According to WC, Pb3Zn4S5Se2 (R3m) (remark: doubtful: it includes the strain energy of another functional's geometry) has a formation energy per atom of -0.6 eV/atom.
At the r2SCAN+rVV10 shifted to the HSE06 gap level, BaH2Br4 (#43) shows a refractive index extrapolated to infinite wavelength of 1.84, a high-frequency dielectric constant ε∞ of 3.37, a n at 589 nm of 1.87, a Δn(λ → ∞) of 0.218, a 589 nm birefringence of 0.238 and a νd of 32.
According to r2SCAN with HSE06's shift, a-Te-As-Ge (30 at.% As and 20 at.% Ge, balance Te) (remark: a learned potential made the glass) has a refractive index n at λ = 1550 nm of 4.196.
According to DFT (r2SCAN), Sc2CoAu (#123) has a L* value of 69, a CIELAB a* (+ red, − green) of 3, a CIELAB b* (+ yellow, − blue) of -4 and a chroma in the CIE L*a*b* colour space of 5.
According to DFT (r2SCAN), La2Mg3Ga2 (#12) has an electric field gradient Vzz at La of 7.27 ×10²¹ V/m², a ηQ(La) of 0.97, a size of the La NMR quadrupolar coupling CQ of 36.2 MHz, a highest-frequency La NQR line of 6.98 MHz, an electric field gradient Vzz at Ga of 8.95 ×10²¹ V/m² and a ηQ(Ga) of 0.04.
At the DFT (r2SCAN) level, AgAu6Al (#123) shows a bulk modulus B of 145 GPa.
At the hybrid DFT (HSE06) level, the neutral point defect Al_B (site 2 of 2) in AlB4N5 (#44) (50 atoms per supercell, pure elements as reference) shows an E_f of 1.3 eV.
According to DFT (r2SCAN), Sc2PdZn5 (#63) has a volume-normalised absorption cross-section of a small spherical particle in water over 400–700 nm of 20 μm²/μm³ and a volume-normalised absorption cross-section of a small spherical particle in water over 700–1350 nm of 4.2 μm²/μm³.
According to DFT (r2SCAN), CaNi2Sn3 (#12) has an atomic volume of 20 Å³ per atom.
At the DFT (r2SCAN) level, BaBi2O6 (Fddd) shows a root-mean-square displacement of oxygen atoms along a at 298 K of 0.116 Å, a √⟨u_b²⟩ of O at 298 K of 0.127 Å and an rms displacement of O along c at 298 K of 0.119 Å.
At the r2SCAN+rVV10 with HSE06 band edges level, C2/c SrGeO3(10-1) on R-3m Sb2Te3(0001) shows a hole barrier from SrGeO3 into Sb2Te3 of -3.33 eV and an electron barrier from Sb2Te3 into SrGeO3 of 1.73 eV.
According to MS0, Re2Al (#139) has a ρ × λ parallel to the c axis of 13.39 10⁻¹⁶ Ω m².